DFT results

compound, space group, case, method, lowest q = 0 optical phonon frequency ν_opt (minus sign if imaginary) [cm-1]
hexagonal close-packed Ni, -, -, r2SCAN meta-GGA, 111.9
Sc4As3S, Cmmm, -2% biaxial strain in the (001) plane, r2SCAN meta-GGA, 119.1